C<sub>9</sub>H<sub>9</sub>Br<sub>2</sub>CuN<sub>2</sub> (No. 12) by r²SCAN+rVV10 → molar heat capacity at constant volume at 50 K 76 J/(mol K), molar heat capacity at constant volume at 100 K 124 J/(mol K), molar heat capacity at constant volume at 200 K 184 J/(mol K), molar heat capacity at constant volume at 298 K 237 J/(mol K), molar heat capacity at constant volume at 600 K 366 J/(mol K), molar heat capacity at constant volume at 1000 K 453 J/(mol K)
CaMg2Sb2 (P-3m1) by r²SCAN+rVV10 → molar heat capacity at constant volume at 50 K 39.5 J/(mol K), molar heat capacity at constant volume at 100 K 81.5 J/(mol K), molar heat capacity at constant volume at 200 K 110.0 J/(mol K), molar heat capacity at constant volume at 298 K 118.0 J/(mol K), molar heat capacity at constant volume at 600 K 123.0 J/(mol K), molar heat capacity at constant volume at 1000 K 124.0 J/(mol K)
Li2NiO2 (Immm) by r²SCAN+U → molar heat capacity at constant volume at 50 K 5.5 J/(mol K), molar heat capacity at constant volume at 100 K 23.0 J/(mol K), molar heat capacity at constant volume at 200 K 64.0 J/(mol K), molar heat capacity at constant volume at 298 K 88.5 J/(mol K), molar heat capacity at constant volume at 600 K 113.5 J/(mol K), molar heat capacity at constant volume at 1000 K 120.5 J/(mol K)
YAlGeO<sub>5</sub> (No. 55) by r²SCAN → molar heat capacity at constant volume at 50 K 10.4 J/(mol K), molar heat capacity at constant volume at 100 K 42.4 J/(mol K), molar heat capacity at constant volume at 200 K 103.2 J/(mol K), molar heat capacity at constant volume at 298 K 140.0 J/(mol K), molar heat capacity at constant volume at 600 K 180.8 J/(mol K), molar heat capacity at constant volume at 1000 K 192.0 J/(mol K)
NaTlAc<sub>2</sub>Te<sub>4</sub> (No. 10) by r²SCAN+rVV10 → molar heat capacity at constant volume at 50 K 129.6 J/(mol K), molar heat capacity at constant volume at 100 K 176.8 J/(mol K), molar heat capacity at constant volume at 200 K 193.6 J/(mol K), molar heat capacity at constant volume at 298 K 196.8 J/(mol K), molar heat capacity at constant volume at 600 K 199.2 J/(mol K), molar heat capacity at constant volume at 1000 K 199.2 J/(mol K)
BiCdSe2Br (Pnma) by r²SCAN+rVV10 → molar heat capacity at constant volume at 50 K 64.0 J/(mol K), molar heat capacity at constant volume at 100 K 100.5 J/(mol K), molar heat capacity at constant volume at 200 K 117.5 J/(mol K), molar heat capacity at constant volume at 298 K 121.5 J/(mol K), molar heat capacity at constant volume at 600 K 124.0 J/(mol K), molar heat capacity at constant volume at 1000 K 124.5 J/(mol K)
NaI<sub>3</sub>O<sub>8</sub> (No. 81) by r²SCAN → molar heat capacity at constant volume at 50 K 61 J/(mol K), molar heat capacity at constant volume at 100 K 125 J/(mol K), molar heat capacity at constant volume at 200 K 197 J/(mol K), molar heat capacity at constant volume at 298 K 235 J/(mol K), molar heat capacity at constant volume at 600 K 278 J/(mol K), molar heat capacity at constant volume at 1000 K 290 J/(mol K)
Sr<sub>2</sub>PN<sub>3</sub> (No. 64) by r²SCAN → molar heat capacity at constant volume at 50 K 19.2 J/(mol K), molar heat capacity at constant volume at 100 K 49.8 J/(mol K), molar heat capacity at constant volume at 200 K 87.0 J/(mol K), molar heat capacity at constant volume at 298 K 108.6 J/(mol K), molar heat capacity at constant volume at 600 K 135.0 J/(mol K), molar heat capacity at constant volume at 1000 K 144.0 J/(mol K)
Pt<sub>8</sub>In<sub>2</sub>As (No. 123) by r²SCAN → molar heat capacity at constant volume at 50 K 124 J/(mol K), molar heat capacity at constant volume at 100 K 213 J/(mol K), molar heat capacity at constant volume at 200 K 256 J/(mol K), molar heat capacity at constant volume at 298 K 266 J/(mol K), molar heat capacity at constant volume at 600 K 272 J/(mol K), molar heat capacity at constant volume at 1000 K 274 J/(mol K)
CsVBr<sub>3</sub> (No. 194) by r²SCAN+U+rVV10 → molar heat capacity at constant volume at 50 K 64.0 J/(mol K), molar heat capacity at constant volume at 100 K 97.5 J/(mol K), molar heat capacity at constant volume at 200 K 116.0 J/(mol K), molar heat capacity at constant volume at 298 K 120.5 J/(mol K), molar heat capacity at constant volume at 600 K 123.5 J/(mol K), molar heat capacity at constant volume at 1000 K 124.5 J/(mol K)
CaP<sub>2</sub>N<sub>4</sub> (No. 9) by r²SCAN → molar heat capacity at constant volume at 50 K 9.8 J/(mol K), molar heat capacity at constant volume at 100 K 32.9 J/(mol K), molar heat capacity at constant volume at 200 K 72.8 J/(mol K), molar heat capacity at constant volume at 298 K 102.2 J/(mol K), molar heat capacity at constant volume at 600 K 146.3 J/(mol K), molar heat capacity at constant volume at 1000 K 163.1 J/(mol K)
Sr<sub>2</sub>PtSnO<sub>6</sub> (No. 14) by r²SCAN → molar heat capacity at constant volume at 50 K 36 J/(mol K), molar heat capacity at constant volume at 100 K 96 J/(mol K), molar heat capacity at constant volume at 200 K 167 J/(mol K), molar heat capacity at constant volume at 298 K 201 J/(mol K), molar heat capacity at constant volume at 600 K 235 J/(mol K), molar heat capacity at constant volume at 1000 K 244 J/(mol K)
Cu<sub>2</sub>InAlSe<sub>2</sub>S<sub>2</sub> (No. 5) by r²SCAN → molar heat capacity at constant volume at 50 K 61.6 J/(mol K), molar heat capacity at constant volume at 100 K 116.8 J/(mol K), molar heat capacity at constant volume at 200 K 166.4 J/(mol K), molar heat capacity at constant volume at 298 K 183.2 J/(mol K), molar heat capacity at constant volume at 600 K 195.2 J/(mol K), molar heat capacity at constant volume at 1000 K 197.6 J/(mol K)
Na4CuAuAs2 (C2/m) by r²SCAN → molar heat capacity at constant volume at 50 K 76.8 J/(mol K), molar heat capacity at constant volume at 100 K 144.8 J/(mol K), molar heat capacity at constant volume at 200 K 182.4 J/(mol K), molar heat capacity at constant volume at 298 K 191.2 J/(mol K), molar heat capacity at constant volume at 600 K 197.6 J/(mol K), molar heat capacity at constant volume at 1000 K 199.2 J/(mol K)
BeZnSn<sub>2</sub>As<sub>4</sub> (No. 121) by r²SCAN → molar heat capacity at constant volume at 50 K 56.8 J/(mol K), molar heat capacity at constant volume at 100 K 116.0 J/(mol K), molar heat capacity at constant volume at 200 K 164.8 J/(mol K), molar heat capacity at constant volume at 298 K 181.6 J/(mol K), molar heat capacity at constant volume at 600 K 194.4 J/(mol K), molar heat capacity at constant volume at 1000 K 197.6 J/(mol K)
Ba<sub>3</sub>Hf<sub>2</sub>MoO<sub>9</sub> (No. 12) by r²SCAN+U → molar heat capacity at constant volume at 50 K 68 J/(mol K), molar heat capacity at constant volume at 100 K 160 J/(mol K), molar heat capacity at constant volume at 200 K 262 J/(mol K), molar heat capacity at constant volume at 298 K 309 J/(mol K), molar heat capacity at constant volume at 600 K 354 J/(mol K), molar heat capacity at constant volume at 1000 K 366 J/(mol K)
tetragonal MoO<sub>2</sub> by r²SCAN+U → molar heat capacity at constant volume at 50 K 4.2 J/(mol K), molar heat capacity at constant volume at 100 K 17.7 J/(mol K), molar heat capacity at constant volume at 200 K 43.2 J/(mol K), molar heat capacity at constant volume at 298 K 56.7 J/(mol K), molar heat capacity at constant volume at 600 K 69.6 J/(mol K), molar heat capacity at constant volume at 1000 K 72.9 J/(mol K); vs experimental value: MoO2 (P21/c): heat capacity = 55.98 J/(mol K) (298 K)
Sc5Si3 (P63/mcm) by r²SCAN → molar heat capacity at constant volume at 50 K 28.0 J/(mol K), molar heat capacity at constant volume at 100 K 96.0 J/(mol K), molar heat capacity at constant volume at 200 K 160.8 J/(mol K), molar heat capacity at constant volume at 298 K 180.0 J/(mol K), molar heat capacity at constant volume at 600 K 194.4 J/(mol K), molar heat capacity at constant volume at 1000 K 197.6 J/(mol K)
SiOF<sub>2</sub> (No. 4) by r²SCAN+rVV10 → molar heat capacity at constant volume at 50 K 18.4 J/(mol K), molar heat capacity at constant volume at 100 K 34.0 J/(mol K), molar heat capacity at constant volume at 200 K 54.4 J/(mol K), molar heat capacity at constant volume at 298 K 67.2 J/(mol K), molar heat capacity at constant volume at 600 K 86.4 J/(mol K), molar heat capacity at constant volume at 1000 K 94.4 J/(mol K)
L10 FePd (No. 123) by r²SCAN → molar heat capacity at constant volume at 50 K 13.2 J/(mol K), molar heat capacity at constant volume at 100 K 32.0 J/(mol K), molar heat capacity at constant volume at 200 K 44.2 J/(mol K), molar heat capacity at constant volume at 298 K 47.2 J/(mol K), molar heat capacity at constant volume at 600 K 49.2 J/(mol K), molar heat capacity at constant volume at 1000 K 49.6 J/(mol K)
GdScO<sub>3</sub> (No. 148) by r²SCAN → molar heat capacity at constant volume at 50 K 14.5 J/(mol K), molar heat capacity at constant volume at 100 K 40.5 J/(mol K), molar heat capacity at constant volume at 200 K 81.0 J/(mol K), molar heat capacity at constant volume at 298 K 100.0 J/(mol K), molar heat capacity at constant volume at 600 K 117.5 J/(mol K), molar heat capacity at constant volume at 1000 K 122.0 J/(mol K)
RbMnP (P4/nmm) by r²SCAN+rVV10 → molar heat capacity at constant volume at 50 K 24.3 J/(mol K), molar heat capacity at constant volume at 100 K 48.0 J/(mol K), molar heat capacity at constant volume at 200 K 65.4 J/(mol K), molar heat capacity at constant volume at 298 K 70.2 J/(mol K), molar heat capacity at constant volume at 600 K 73.5 J/(mol K), molar heat capacity at constant volume at 1000 K 74.4 J/(mol K)
Ga5P3Te2S (Pmm2) by r²SCAN → molar heat capacity at constant volume at 50 K 74 J/(mol K), molar heat capacity at constant volume at 100 K 150 J/(mol K), molar heat capacity at constant volume at 200 K 223 J/(mol K), molar heat capacity at constant volume at 298 K 249 J/(mol K), molar heat capacity at constant volume at 600 K 267 J/(mol K), molar heat capacity at constant volume at 1000 K 272 J/(mol K)
Fe2Pt2O7 (Fd-3m) by r²SCAN+U → molar heat capacity at constant volume at 50 K 26 J/(mol K), molar heat capacity at constant volume at 100 K 79 J/(mol K), molar heat capacity at constant volume at 200 K 156 J/(mol K), molar heat capacity at constant volume at 298 K 201 J/(mol K), molar heat capacity at constant volume at 600 K 251 J/(mol K), molar heat capacity at constant volume at 1000 K 265 J/(mol K)
orthorhombic GdVO<sub>3</sub> by r²SCAN+U → molar heat capacity at constant volume at 50 K 14.0 J/(mol K), molar heat capacity at constant volume at 100 K 37.5 J/(mol K), molar heat capacity at constant volume at 200 K 77.0 J/(mol K), molar heat capacity at constant volume at 298 K 97.5 J/(mol K), molar heat capacity at constant volume at 600 K 116.5 J/(mol K), molar heat capacity at constant volume at 1000 K 121.5 J/(mol K); vs experimental value: heat capacity = 98.4 J/(mol K) (298 K)
Ag<sub>2</sub>ZnGeTe<sub>4</sub> (No. 82) by r²SCAN+rVV10 → molar heat capacity at constant volume at 50 K 97.6 J/(mol K), molar heat capacity at constant volume at 100 K 155.2 J/(mol K), molar heat capacity at constant volume at 200 K 185.6 J/(mol K), molar heat capacity at constant volume at 298 K 192.8 J/(mol K), molar heat capacity at constant volume at 600 K 197.6 J/(mol K), molar heat capacity at constant volume at 1000 K 199.2 J/(mol K)
CaCrO<sub>3</sub> (No. 62) by r²SCAN+U → molar heat capacity at constant volume at 50 K 8.0 J/(mol K), molar heat capacity at constant volume at 100 K 33.0 J/(mol K), molar heat capacity at constant volume at 200 K 74.5 J/(mol K), molar heat capacity at constant volume at 298 K 95.5 J/(mol K), molar heat capacity at constant volume at 600 K 116.0 J/(mol K), molar heat capacity at constant volume at 1000 K 121.5 J/(mol K)
Sb4Se3S3 (Pmc21) by r²SCAN+rVV10 → molar heat capacity at constant volume at 50 K 101 J/(mol K), molar heat capacity at constant volume at 100 K 176 J/(mol K), molar heat capacity at constant volume at 200 K 225 J/(mol K), molar heat capacity at constant volume at 298 K 238 J/(mol K), molar heat capacity at constant volume at 600 K 246 J/(mol K), molar heat capacity at constant volume at 1000 K 248 J/(mol K)
Hf<sub>2</sub>Te (No. 12) by r²SCAN → molar heat capacity at constant volume at 50 K 33.3 J/(mol K), molar heat capacity at constant volume at 100 K 58.8 J/(mol K), molar heat capacity at constant volume at 200 K 70.2 J/(mol K), molar heat capacity at constant volume at 298 K 72.6 J/(mol K), molar heat capacity at constant volume at 600 K 74.4 J/(mol K), molar heat capacity at constant volume at 1000 K 74.7 J/(mol K)
Cu<sub>2</sub>ZnO<sub>4</sub> (No. 227) by r²SCAN → molar heat capacity at constant volume at 50 K 12.6 J/(mol K), molar heat capacity at constant volume at 100 K 45.5 J/(mol K), molar heat capacity at constant volume at 200 K 102.2 J/(mol K), molar heat capacity at constant volume at 298 K 133.0 J/(mol K), molar heat capacity at constant volume at 600 K 162.4 J/(mol K), molar heat capacity at constant volume at 1000 K 170.1 J/(mol K)
CuInSeS (Cc) by r²SCAN → molar heat capacity at constant volume at 50 K 35.2 J/(mol K), molar heat capacity at constant volume at 100 K 64.4 J/(mol K), molar heat capacity at constant volume at 200 K 87.2 J/(mol K), molar heat capacity at constant volume at 298 K 93.6 J/(mol K), molar heat capacity at constant volume at 600 K 98.0 J/(mol K), molar heat capacity at constant volume at 1000 K 99.2 J/(mol K)
LiBeAs (No. 129) by r²SCAN → molar heat capacity at constant volume at 50 K 9.3 J/(mol K), molar heat capacity at constant volume at 100 K 28.8 J/(mol K), molar heat capacity at constant volume at 200 K 53.4 J/(mol K), molar heat capacity at constant volume at 298 K 63.3 J/(mol K), molar heat capacity at constant volume at 600 K 71.7 J/(mol K), molar heat capacity at constant volume at 1000 K 73.5 J/(mol K)